DFT results

Task: estimate the the study of adsorption in HSE06 (starting from r2SCAN+rVV10's structures) result for the (001) surface of La10S19 in P42/n.
Answer: oxygen adsorption energy calculated with the HSE06 hybrid functional 1.32 eV, sulfur adsorption energy calculated with the HSE06 hybrid functional 0.30 eV and ΔΔE_ads(O − S) from HSE06 hybrid DFT 1.02 eV

Q: What does r2SCAN+rVV10 give for a neutral S interstitial in Cu2Cr3SbS8 in R-3m (28-atom cell, from the pure elements) (remark: doubtful: it includes the strain energy of another functional's geometry)?
A: The defect formation enthalpy ΔH_f is 2.26 eV.